First-principles data

formula & space group & method & DOS(E$_{F}$)/(mean DOS on the fuller side) & average density of states on the fuller side [per eV per atom] \\
\hline
OsRe$_{3}$Sc$_{2}$ & No. 194 & r²SCAN & 1.20 & 0.75 \\